First-principles data

[HSE06 with spin-orbit coupling] 4H-CdI₂: overall share of the conduction edge's spins on one axis in HSE06 = 50 %, excess of the least direct gap over the band gap with spin-orbit coupling in HSE06 = 0.23 eV, valley splitting of the valence edge in HSE06 = 0.000 meV